When Ge4SSe2Te (space group #160) is calculated with r2SCAN meta-GGA, the orientationally averaged effective hole mass (harmonic average) is 0.427 m₀.
We ran r2SCAN and HSE06 on CuAgF6 (space group #148) and found that its total (electronic + ionic) dielectric constant is 8.3.
We ran r2SCAN+rVV10 on NpBi2Tl3Se6 (space group #12) and found that its E above hull is 3 meV/atom, its atomization energy per atom is 3.56 eV/atom, its crystal density is 8.11 g/cc and its formation energy per atom including spin-orbit coupling is -0.692 eV/atom.
When a Sm-for-Lu substitution in WLu2O6 (space group #19) (Wyckoff 4a (0.04, 0.22, 0.87), at the chemical potential limit that most favors the defect) is calculated with r2SCAN with HSE06 band edges (remark: further charges may be stable), the defect formation energy at the valence band maximum (q = 0) is 0.17 eV.
We ran rSCAN on a neutral vacancy on the Te sublattice (next to 3 Cd and 3 Pb) in CdPb2SeTe2 (space group #156) (pure-element reservoirs, 24-atom supercell) (remark: doubtful: it includes the strain energy of another functional's geometry) and found that its formation energy is 2.12 eV.
We ran r2SCAN meta-GGA on AgAu14Bi (space group P4/mmm) and found that its unscreened Drude ħω_p is 5.75 eV, its smallest eigenvalue of the unscreened plasma frequency tensor is 5.39 eV, its plasmonic FOM (−Re ε/Im ε) at 633 nm is 1.6, its opaque-surface solar absorptance α_sol is 25 %, its daylight transmittance of a 10 nm film is 40 % and its hyperbolic bandwidth is 0.00 eV.
We ran r2SCAN with HSE06 band edges on N on Se's site in GaPSeS3 (space group P1) (remark: further charges may be stable) and found that its zero-phonon line (ZPL) for electron capture at q = 0 is 2.30 eV, its relaxation energy for electron capture in charge state 0 is 0.64 eV, its ⟨ħω⟩ (e⁻ capture, initial q = 0) is 53 meV, its lower-bound estimate of the Huang–Rhys parameter S for electron trapping in charge state 0 is 12.0, its classical barrier for electron capture by multiphonon emission at a center of charge 0 is 1.08 eV and its peak emission energy Eem for electron capture at charge 0 (if radiative) is 1.66 eV.
We ran Boltzmann equation in r2SCAN, with Pt's mass set to 72.6 on PtGe2O6 (space group #136) (temperature: 300, mass of: Pt, mass: 72.6) and found that its coherence fraction κC/(κP + κC) at 300 K from r2SCAN BTE calculations with one element's mass modified is 1.49 %, its relative weight of four-phonon processes in the scattering of heat-conducting phonons at 300 K after changing the mass of one atomic species (r2SCAN Boltzmann transport) is 4.6 %, its phonon mean free path at 50% cumulative lattice thermal conductivity at 300 K (BTE, r2SCAN, one element's mass changed) is 85.7 nm, its r2SCAN phonon thermal conductivity in the a direction at 300 K from Boltzmann transport theory with one element's mass artificially altered is 33.53 W/m·K, its b-axis lattice thermal conductivity at 300 K (BTE, r2SCAN) with the atomic mass of one element changed is 33.53 W/m·K and its κph ∥ c (300 K, phonon BTE, DFT-r2SCAN, modified mass for one element) is 44.27 W/m·K.
When Zn2Ir3 (space group #166) is calculated with r2SCAN meta-GGA, the electric field gradient Vzz at Zn is -7.26 ×10²¹ V/m², the asymmetry parameter η of the Zn EFG tensor is 0.00, the Zn NQCC (absolute value) is 21.4 MHz and the max. NQR freq. (Zn) is 6.43 MHz.
When a-Ga–Ge–Se (5 at.% Ga, 23 at.% Ge and 72 at.% Se) is calculated with r2SCAN+rVV10 (remark: a learned potential made the glass; its conductivities tend to be high), the Cahill minimum lattice thermal conductivity at 300 K is 0.25 W/m·K, the Cahill–Pohl κ_min(T → ∞) is 0.25 W/m·K, the vL is 2.12 km/s and the transverse acoustic velocity is 1.16 km/s.
We ran r2SCAN+D3(BJ) on Ti3SeS5 (space group R3) (on the lattice of Zr3SeS5) and found that its softest optical mode frequency at q = 0 (negative if unstable) is -58.39 1/cm.
When Sc2ZrN2 (space group Immm) is calculated with r2SCAN meta-GGA, the E_f is -1.67 eV/atom.